- Y2Hf2O5Se2 (I4/mmm): r²SCAN electron Frohlich coupling 1.97, electron polaron binding 115 meV, electron polaron mass 1.3 m_e
- Ba2SnS4 (barium tin sulfide) (P21/c): r2SCAN+rVV10 and r2SCAN electron Frohlich coupling 2.05, electron polaron binding 51 meV, electron polaron mass 0.69 m_e, mean longitudinal polar phonon 24 meV
- Ag2GaBO4 (I-4): r²SCAN electron Frohlich coupling 1.25, electron polaron binding 69 meV, electron polaron mass 0.40 m_e, mean longitudinal polar phonon 55 meV
- sapphire (Al2O3): r²SCAN electron Frohlich coupling 1.62, electron polaron binding 177 meV, electron polaron mass 0.54 m_e, hole Frohlich coupling 5.34, mean longitudinal polar phonon 107 meV
- MgAl2S4 (Pnma): r²SCAN electron Frohlich coupling 1.36, electron polaron binding 72 meV, electron polaron mass 0.85 m_e, hole Frohlich coupling 2.17, hole polaron binding 118 meV, hole polaron mass 2.5 m_e
- cubic KZnF3: r²SCAN electron Frohlich coupling 3.84, electron polaron binding 182 meV, electron polaron mass 1.1 m_e, hole Frohlich coupling 7.97, mean longitudinal polar phonon 45 meV
- ScNbNi2Sn2 intermetallic (R3m): r²SCAN electron Frohlich coupling 0.221, electron polaron binding 7.3 meV, electron polaron mass 0.92 m_e, mean longitudinal polar phonon 33 meV
- BaP8 (barium phosphide) (P-1): r²SCAN electron Frohlich coupling 0.512, electron polaron binding 8.3 meV, electron polaron mass 0.69 m_e, hole Frohlich coupling 0.577, hole polaron binding 9.4 meV, hole polaron mass 0.87 m_e
- Cd2Sb2O7 (Imma): r²SCAN electron Frohlich coupling 1.52, electron polaron binding 76 meV, electron polaron mass 0.30 m_e, hole Frohlich coupling 4.61, hole polaron binding 240 meV, hole polaron mass 6.7 m_e
- Sr2SiTe2S2 (P21/m): r2SCAN+rVV10 and r2SCAN electron Frohlich coupling 1.76, electron polaron binding 36 meV, electron polaron mass 0.57 m_e, hole Frohlich coupling 1.78, hole polaron binding 38 meV, hole polaron mass 0.74 m_e
- 1:2 ordered perovskite Ba3CaNb2O9: r²SCAN electron Frohlich coupling 3.06, electron polaron binding 201 meV, hole Frohlich coupling 4.91, hole polaron binding 332 meV
- YAgSnS4 (yttrium silver tin sulfide) (Imma): r²SCAN electron Frohlich coupling 0.541, electron polaron binding 18 meV, electron polaron mass 0.21 m_e, hole Frohlich coupling 1.20, hole polaron binding 40 meV
- La5InTe8 (I-4): r2SCAN+rVV10 and r2SCAN electron Frohlich coupling 0.962, electron polaron binding 17 meV, electron polaron mass 0.68 m_e, hole Frohlich coupling 1.01, hole polaron binding 18 meV, hole polaron mass 0.73 m_e
- CaMg2N2 (P-3m1): r²SCAN electron Frohlich coupling 0.943, electron polaron binding 63 meV, electron polaron mass 0.30 m_e, hole Frohlich coupling 2.07, hole polaron binding 139 meV, mean longitudinal polar phonon 66 meV
- AsOF (P21): r2SCAN+rVV10 and r2SCAN electron Frohlich coupling 3.05, electron polaron binding 191 meV, electron polaron mass 3.2 m_e, hole Frohlich coupling 3.39, hole polaron binding 214 meV, hole polaron mass 4.5 m_e
- Ba8SrSb6 (R-3): r2SCAN+rVV10 and r2SCAN electron Frohlich coupling 1.06, electron polaron binding 17 meV, electron polaron mass 0.46 m_e, hole Frohlich coupling 1.05, hole polaron binding 17 meV, hole polaron mass 0.39 m_e